We ran r2SCAN meta-GGA on monoclinic La3Ge2Cl (space group C2/m, no. 12) (temperature: 300) and found that its 4ph scattering rate Γ_4ph normalised by the total rate for heat-carrying modes at 300 K (BTE with r2SCAN force constants) is 10.6 % and its cutoff MFP giving half of the total lattice thermal conductivity at 300 K by the BTE with the r2SCAN meta-GGA is 25.3 nm.

We ran r2SCAN meta-GGA on trigonal Mg2Mn(CN2)3 (space group P-3m1, no. 164) (temperature: 300) and found that its 4ph scattering rate Γ_4ph normalised by the total rate for heat-carrying modes at 300 K (BTE with r2SCAN force constants) is 23.0 % and its cutoff MFP giving half of the total lattice thermal conductivity at 300 K by the BTE with the r2SCAN meta-GGA is 16.4 nm.